formula & space group & theory & inverse screening length μ [Å⁻¹] \\
\hline
Al₂HfTi₂O₉ & R-3c & a fit to the RPA's screening (on r2SCAN's bands) & 1.46 \\
MgBeO₂ & I-42d & a fit to the RPA's screening (on r2SCAN's bands) & 1.44 \\